Calculated properties

compound; symmetry; system; theory; coherence (tunnelling) conductivity normalised to total κ_L at 300 K (BTE, MLIP force constants) [%]; fractional four-phonon scattering rate Γ_4/Γ_tot of heat-carrying phonons at 300 K from the Boltzmann transport equation (BTE) using an ML interatomic potential [%]; Λ_50 at 300 K (phonon BTE, MLIP) [nm]
KNa2CuO2; Pnnm, #58; temperature: 300; Boltzmann equation in PET-MAD, on a structure that the potential relaxed and DFT didn't; 15; 13; 5.3
Ba2CaUO6; P2_1/c, #14; temperature: 300; Boltzmann equation in PET-OMat, on a structure that the potential relaxed and DFT didn't; 22; 9; 9.4
SrTh2N2F4; P-3m1; temperature: 300; Boltzmann equation in PET-MAD, on a structure that the potential relaxed and DFT didn't; 8; 5; 9.7
CaHg2TeO6; P21/c; temperature: 300; Boltzmann equation in PET-MAD, on a structure that the potential relaxed and DFT didn't; 21; 13; 21.3
Cs2RbSbO3; P2_13, #198; temperature: 300; Boltzmann equation in PET-MAD, on a structure that the potential relaxed and DFT didn't; 35; 20; 14.6
NaLiTa2S4; P-3m1, #164; temperature: 300; Boltzmann equation in PET-MAD, on a structure that the potential relaxed and DFT didn't; 2; 13; 33.9
AgCu2TaSe4; P-42m, #111; temperature: 300; Boltzmann equation in PET-MAD, on a structure that the potential relaxed and DFT didn't; 5; 39; 38.0
Lu2Ge2O7; Fd-3m, #227; temperature: 300; Boltzmann equation in PET-MAD, on a structure that the potential relaxed and DFT didn't; 11; 8; 46.4
IrSbAs; P2_1/c, #14; temperature: 300; Boltzmann equation in PET-MAD, on a structure that the potential relaxed and DFT didn't; 0.0; 3; 88.8
BaBr2; P4/n, #85; temperature: 300; Boltzmann equation in PET-MAD, on a structure that the potential relaxed and DFT didn't; 46; 11; 8.3
CuInSnS4; Imma; temperature: 300; Boltzmann equation in PET-MAD, on a structure that the potential relaxed and DFT didn't; 7; 9; 62.7
LiReN2; P6_3/mmc, #194; temperature: 300; Boltzmann equation in PET-MAD, on a structure that the potential relaxed and DFT didn't; 0.0; 8; 44.6